Formula, Symmetry, Theory, Result
Au2Hf, I4/mmm, r²SCAN+rVV10, volume of the conventional unit cell 108.6 Å³; number of atoms in the cell 6; volume per atom 18.10 Å³
MgCdTe2, R3m, DFT-PBEsol, "volume of the conventional unit cell (hexagonal axes, 12 atoms) 405.6 Å³; volume per atom 33.80 Å³"
GeTeS4, P2/m, r²SCAN+D3(BJ), volume of the conventional unit cell (6 atoms) 132.9 Å³; volume per atom 22.14 Å³
Al2InP2As, P3m1, DFT-PBE, volume of the conventional unit cell (6 atoms) 141.0 Å³
PdNb2S6, C2/m, optB88-vdW, volume of the conventional unit cell (18 atoms) 356.8 Å³; volume per atom 19.82 Å³
ordered In0.5Ga0.5P, P3m1, DFT-PBEsol, volume of the conventional unit cell 90.62 Å³; number of atoms in the cell 4
Ni2MnFeH2Te2O12, P21, r²SCAN+U, volume of the conventional unit cell (Z = 2) 393.6 Å³; volume per atom 9.840 Å³
FeMnSe2F2, Pm, rev-vdW-DF2, volume of the conventional unit cell (Z = 1) 99.86 Å³
Mg2Ca7SrBa2, I4mm, PET-OMat-S (machine-learned potential), volume of the conventional unit cell 1030 Å³; number of formula units Z 2
InScTeS5, P1, DFT-PBEsol, volume of the conventional unit cell 219.6 Å³; number of atoms in the cell 8
WIn2O5, P21, DFT-r2SCAN, volume of the conventional unit cell (16 atoms) 207.7 Å³
TaW3GeSi7, Cm, PET-OMat-S (machine-learned potential), volume of the conventional unit cell 339.3 Å³; number of formula units Z 2